When tetragonal CaPt2GaSn (No. 129) is calculated with PBEsol, the volume of the conventional unit cell is 201.1 Å³ and the number of atoms in the cell is 10. When B1 hafnium(III) nitride is calculated with LDA, the volume of the conventional unit cell (Z = 4) is 89.03 Å³. When Sc4RhCu2Al (R-3m) is calculated with PET-OMat-S (machine-learned potential), the volume of the conventional unit cell (hexagonal axes) is 427.2 Å³ and the number of atoms in the cell is 24. When tetragonal Li8Pb (No. 139) is calculated with PET-OMat-S (machine-learned potential), the volume of the conventional unit cell (18 atoms) is 350.6 Å³. When LaYPbBi (Cmcm) is calculated with r2SCAN, the volume of the conventional unit cell is 529.0 Å³ and the number of formula units Z is 4. When NbRu (P4/mmm) is calculated with SevenNet-l3i5 (machine-learned potential), the volume of the conventional unit cell (2 atoms) is 32.32 Å³. We ran SCAN+rVV10 on rhombohedral SrZnSSe (No. 160) and found that its volume of the conventional unit cell (hexagonal axes) is 271.1 Å³ and its number of atoms in the cell is 12. When tetragonal Ta2WGe2 (No. 127) is calculated with rev-vdW-DF2, the volume of the conventional unit cell is 162.8 Å³ and the number of formula units Z is 2. When monoclinic FeO(SO4) (No. 15) is calculated with r²SCAN+U, the volume of the conventional unit cell (Z = 4) is 326.5 Å³. We ran CHGNet 0.3.0 (machine-learned potential) on orthorhombic Ni5AgIn6 (No. 47) and found that its volume of the conventional unit cell (Z = 1) is 220.1 Å³. We ran r²SCAN+rVV10 on orthorhombic LiMgSb (No. 62) and found that its volume of the conventional unit cell (Z = 4) is 281.8 Å³. When tetragonal PtCoNi6 (No. 123) is calculated with MACE-MPA-0 (machine-learned potential), the volume of the conventional unit cell is 92.92 Å³ and the number of atoms in the cell is 8. When tetragonal NaOs2P2 (No. 139) is calculated with r²SCAN+rVV10, the volume of the conventional unit cell is 154.3 Å³ and the number of atoms in the cell is 10. When monoclinic AcZrNbO6 (No. 12) is calculated with PBE0, the volume of the conventional unit cell is 539.3 Å³ and the number of formula units Z is 4. When monoclinic Mg3Cd2ZnO6 (No. 12) is calculated with MACE-MPA-0 (machine-learned potential), the volume of the conventional unit cell (Z = 2) is 266.1 Å³. We ran HSE06 on CaCo2As2 (I4/mmm) and found that its volume of the conventional unit cell is 160.9 Å³ and its number of atoms in the cell is 10. When tetragonal Cs2PoI6 (No. 87) is calculated with PET-MAD-S 1.6 (machine-learned potential) (remark: doubtful), the volume of the conventional unit cell is 852.8 Å³ and the number of atoms in the cell is 18. When orthorhombic MgTi2Pt3 (No. 65) is calculated with r2SCAN, the volume of the conventional unit cell is 370.3 Å³ and the number of formula units Z is 4. When monoclinic CaZn2Ga2N4 (No. 8) is calculated with PBEsol+D3, the volume of the conventional unit cell is 215.3 Å³ and the number of formula units Z is 2. When triclinic Ta3WO6 (No. 2) is calculated with r2SCAN, the volume of the conventional unit cell (20 atoms) is 262.0 Å³ and the volume per atom is 13.10 Å³. When Hf3ZrN4 (R-3m) is calculated with PBEsol, the volume of the conventional unit cell (hexagonal axes, 24 atoms) is 275.4 Å³ and the volume per atom is 11.48 Å³. When tetragonal HgIn2Se4 (mercury indium selenide) (No. 82) is calculated with r²SCAN+rVV10, the volume of the conventional unit cell is 399.7 Å³ and the number of atoms in the cell is 14. When tetragonal Cs6CoZnCl10 (No. 121) is calculated with PET-OMat-S (machine-learned potential), the volume of the conventional unit cell is 1318 Å³ and the number of atoms in the cell is 36. We ran PET-OMat-S (machine-learned potential) on HfFeCo3Ni3 (P4mm) and found that its volume of the conventional unit cell is 95.61 Å³ and its number of formula units Z is 1. When monoclinic Y2Al3BN6 (No. 8) is calculated with PBE, the volume of the conventional unit cell (Z = 2) is 298.6 Å³. When CrB-type yttrium monosilicide (No. 63) is calculated with SevenNet-0 (machine-learned potential), the volume of the conventional unit cell (Z = 4) is 174.2 Å³. We ran SevenNet-0 (machine-learned potential) on CeNi2Al3 (P6/mmm) and found that its volume of the conventional unit cell (Z = 1) is 97.27 Å³. We ran HSE06 on tetragonal LiZn2InTe4 (No. 121) and found that its volume of the conventional unit cell (16 atoms) is 493.3 Å³. When CaAgGa (Imm2) is calculated with r2SCAN, the volume of the conventional unit cell is 262.1 Å³, the number of atoms in the cell is 12 and the volume per atom is 21.84 Å³. When BaSr3Zn2 (P4mm) is calculated with PBEsol, the volume of the conventional unit cell is 219.0 Å³ and the number of formula units Z is 1. We ran r²SCAN+rVV10 on HgCr2O4 (Fd-3m) and found that its volume of the conventional unit cell is 649.6 Å³ and its number of formula units Z is 8. We ran HSEsol on Cs2SnPbSb2 (Pm) and found that its volume of the conventional unit cell is 243.4 Å³ and its number of formula units Z is 1.